First-principles data

BaSnAs (space group P21/m) / PET-MAD-S 1.6 (machine-learned potential) (remark: without LO-TO splitting) / highest optical phonon frequency at Γ: 215 cm⁻¹
B1 Ni1 Sb2 (space group #10) / r2SCAN+rVV10 / mass per unit volume: 7.16 g/cm^3 / formation energy ΔEcp relative to the most competing phases: 146 meV/atom / cohesive energy (E_coh): 4.21 eV per atom / DOS at EF: 0.31 per eV per atom
Fe13 Ga9 (space group #12) / DFT-r2SCAN / plasma frequency: 3.87 eV / r.m.s. Fermi speed: 4.29 ×10⁵ m/s / product of electrical resistivity ρ and carrier mean free path λ: 18.7 ×10⁻¹⁶ Ω m² / minimum unscreened plasma frequency: 3.77 eV / max. plasma freq.: 4.03 eV / ρ0λ along the best axis: 17.2 ×10⁻¹⁶ Ω m²
bilayer ThTe2 / r2SCAN+rVV10 (remark: this method failed a lab check: work of separation) / reversible work of separation per unit interface area: 0.229 J/m2
interface between Zr (0001) and bixbyite-type Sc2O3 (110) / r2SCAN+rVV10 (remark: this method failed a lab check: a work of adhesion's change between two substrates) / interfacial cleavage energy: 1.84 J/m2 / W_adh (upper limit 2 × metal surface energy): 1.84 J/m2 / wetting angle θ: 93 deg
Cd1 Na1 P1 (space group #216) / DFT-PBEsol (remark: doubtful; without LO-TO splitting) / highest optical phonon frequency at Γ: 257 cm⁻¹
Nb1 Pt2 Ti1 (space group #65) / DFT-r2SCAN / average volume per atom: 15.8 A^3/atom
Ag1 Al4 (space group #71) / DFT-r2SCAN / real part of the dielectric function at 633 nm: -28 / ε2 at 633 nm: 27
inverse Heusler Fe2CoGe / r2SCAN+DMFT at 600 K with a fixed double counting, paramagnetic / DMFT-calculated electronic gap of the paramagnet: 0.0 eV / largest equal-time local moment ⟨m_z²⟩^(1/2) from dynamical mean-field theory (DMFT): 2.70 μB / maximum single-axis long-lived local moment of the paramagnetic phase from DMFT: 2.46 μB
F8 K2 Rh1 (space group #12) / DFT-r2SCAN / ΔHf: -2.03 eV per atom
Br9 K3 Ru2 (space group #176) / r2SCAN+rVV10 / energy above the hull (EAH): 0.0 meV/atom / cohesive energy (E_coh): 3.20 eV per atom / mass per unit volume: 4.29 g/cm^3
Cs1 K2 (space group #194) / DFT-r2SCAN / Cs 5p PDOS per atom integrated over occupied states: 6.0 / normalized first moment of the occupied Cs 5p projected density of states about EF: -11.10 eV / K 3p PDOS per atom integrated over occupied states: 6.0 / normalized first moment of the occupied K 3p projected density of states about EF: -16.36 eV
Ag2 Be1 Ge1 S4 (space group #82) / DFT-r2SCAN / Ag-projected mean phonon frequency: 70 cm⁻¹ / Be-projected mean phonon frequency: 461 cm⁻¹ / Ge-projected mean phonon frequency: 206 cm⁻¹ / S-projected mean phonon frequency: 263 cm⁻¹
Ag1 Co1 Cr4 Se8 (space group #216), at 300 K / DFT-r2SCAN / heat-carrier mean free path (median): 120 nm / median vg (heat carriers): 2.1 km s⁻¹ / median phonon scattering time for heat-carrying modes: 42 ps
Cu2 Na1 S6 U2 (space group #2) / DFT-r2SCAN / energy above the hull (EAH): 26 meV/atom / cohesive energy (E_coh): 4.72 eV per atom / mass per unit volume: 5.37 g/cm^3 / heat of formation with spin-orbit effects included: -1.317 eV per atom
LaPtAlO6 (space group P312) / DFT-r2SCAN (remark: may be too low, without LO-TO splitting) / max. phonon frequency: 705 cm⁻¹
wurtzite GaN (space group #186), Ca–Zn complex (CaGa–ZnGa) / DFT-r2SCAN / trap level Et − Ev (-/2-): 0.97 eV
La2AsS (space group R-3m) / r2SCAN+rVV10 / density of states at the Fermi energy: 0.36 per eV per atom
C2H5N7O4 (space group P21/c) / CHGNet 0.3.0+D3(BJ) (machine-learned potential) (remark: doubtful: it relaxed to a cell whose proportions differ from the given one's by over 8%) / lowest ω_opt(Γ) (< 0 if imaginary): 20.98 cm⁻¹
Li6 Mn5 O12 Sb1 (space group #5) / r2SCAN+U / average volume per atom: 10.4 A^3/atom
Cu2MgSiS4 (space group Pmn21), holes / HSE06+SOC / thermoelectric power at 600 K and a carrier density of 1e+18 cm⁻³: 656 uV/K / thermoelectric power at 600 K and a carrier density of 1e+19 cm⁻³: 458 uV/K / thermoelectric power at 600 K and a carrier density of 1e+20 cm⁻³: 270 uV/K / thermoelectric power at 600 K and a carrier density of 1e+21 cm⁻³: 128 uV/K
Hf1 P2 Ta3 (space group #107) / PET-OMAD-S (machine-learned potential) (remark: doubtful: the cell is unstable against strain in DFT) / elastic stiffness constant C11: 208.8 GPa / elastic stiffness constant C12: 216.9 GPa / elastic stiffness constant C13: 130.4 GPa / elastic stiffness constant C33: 395.2 GPa / elastic stiffness constant C44: 69.20 GPa
Cu2 O10 P2 U1 (space group #12) / DFT-r2SCAN / shear elastic modulus: 35.4 GPa / elastic modulus (E): 93.6 GPa / lateral contraction ratio ν: 0.32 / mass per unit volume: 4.97 g/cm^3 / bulk modulus B: 71.8 GPa / universal anisotropy: 2.5
B2 VRu (space group #221) / DFT-r2SCAN / plasma frequency: 6.60 eV / r.m.s. Fermi speed: 4.81 ×10⁵ m/s / product of electrical resistivity ρ and carrier mean free path λ: 5.82 ×10⁻¹⁶ Ω m² / transport spin polarization: 48 %
MgBeTe2 (space group P-4m2), holes / r2SCAN+SOC / thermoelectric power at 600 K and a carrier density of 1e+18 cm⁻³: 559 uV/K / thermoelectric power at 600 K and a carrier density of 1e+19 cm⁻³: 366 uV/K / thermoelectric power at 600 K and a carrier density of 1e+20 cm⁻³: 202 uV/K / thermoelectric power at 600 K and a carrier density of 1e+21 cm⁻³: 87 uV/K
SrAu2O4 (space group I41/a), F on O's site, in equilibrium with the phases into which the crystal would decompose / r2SCAN with HSE06 band edges (remark: further charges may be stable) / formation energy with the Fermi level at midgap: 2.14 eV
Br3 Cl1 Pd1 Rb2 (space group #38) / r2SCAN+SOC / SOC-induced split-off energy of the valence band: 0.28 eV / magnitude of the valence-band spin splitting: 0.00 meV / valence-band spin-splitting constant: 0.05 eV Å / energy separation of the spin-split conduction bands: 0.00 meV
Al4 Ge11 La10 (space group #12) / DFT-r2SCAN / magnetic moment per atom: 0.08 μB/atom
Mo1 Pt4 (space group #87), +2.4% biaxial strain in the (001) plane / WC / density of states within about 0.2 eV of the Fermi energy: 0.931 states/eV per atom
Cr1 F1 Sb2 (space group #139) / DFT-r2SCAN / optical absorption per unit volume of a small spherical particle in water between 400 and 700 nm: 14 μm²/μm³ / optical absorption per unit volume of a small spherical particle in water between 700 and 1350 nm: 4.9 μm²/μm³
Ca3BiRu4O14 (space group R-3m) / DFT-r2SCAN / energy above the hull (EAH): 0.0 meV/atom / cohesive energy (E_coh): 5.18 eV per atom / mass per unit volume: 6.02 g/cm^3 / heat of formation with spin-orbit effects included: -1.819 eV per atom
rock-salt ZnO, -0.75% biaxial strain in the (110) plane / WC / calculated bandgap energy: 0.86 eV; vs measured: unstrained ZnO (phase not stated): band gap 3.2 eV (near room temperature)